With r2SCAN, we obtain for ZrCu₂ in I4/mmm, no. 139 a Zr-4d N(E_F) per eV per Zr atom of 0.81 and a Cu-3d N(E_F) per eV per Cu atom of 0.071. Calculations on neutral v_O in Gd2S3-type Sc₂O₃ in Pnma, no. 62 (Wyckoff 4c, x = 0.36, y = 0.25, z = 0.56, oxygen-rich) with r2SCAN yield a defect formation energy of 5.94 eV.